Formula, Space group, Functional, Mass density [g cm⁻³]
Ir1 Rh2 Zn3 Zr3, "P-62m, No. 189", r2SCAN, 9.50